- Si–N glass (92 at.% Si and 8 at.% N, mass density 2.439 g cm⁻³): r2SCAN+rVV10 (remark: a learned potential made the glass; this method failed its lab check; its conductivities tend to be low) thermal conductivity at 100 K from Allen-Feldman theory 0.463 W m⁻¹ K⁻¹, thermal conductivity at 150 K from Allen-Feldman theory 0.619 W m⁻¹ K⁻¹, thermal conductivity at 200 K from Allen-Feldman theory 0.709 W m⁻¹ K⁻¹, thermal conductivity at 250 K from Allen-Feldman theory 0.763 W m⁻¹ K⁻¹, thermal conductivity at 400 K from Allen-Feldman theory 0.834 W m⁻¹ K⁻¹, thermal conductivity at 500 K from Allen-Feldman theory 0.853 W m⁻¹ K⁻¹
- B–N–H glass (64 at.% B, 29 at.% N and 7 at.% H, mass density 3.092 g cm⁻³): r2SCAN+rVV10 (remark: a learned potential made the glass; the glass is under strong stress; this method failed its lab check; its conductivities tend to be low) thermal conductivity at 600 K from Allen-Feldman theory 3.28 W m⁻¹ K⁻¹
- Sb0.45Se0.55 glass: r2SCAN+rVV10 (remark: a learned potential made the glass; this method failed its lab check; its conductivities tend to be low) thermal conductivity at 600 K from Allen-Feldman theory 0.176 W m⁻¹ K⁻¹
- Si0.56Mg0.38Al0.06O1.59 glass: r2SCAN+rVV10 (remark: a learned potential made the glass; this method failed its lab check; its conductivities tend to be low) thermal conductivity at 100 K from Allen-Feldman theory 0.501 W m⁻¹ K⁻¹, thermal conductivity at 150 K from Allen-Feldman theory 0.723 W m⁻¹ K⁻¹, thermal conductivity at 200 K from Allen-Feldman theory 0.876 W m⁻¹ K⁻¹, thermal conductivity at 250 K from Allen-Feldman theory 0.983 W m⁻¹ K⁻¹, thermal conductivity at 400 K from Allen-Feldman theory 1.16 W m⁻¹ K⁻¹, thermal conductivity at 500 K from Allen-Feldman theory 1.22 W m⁻¹ K⁻¹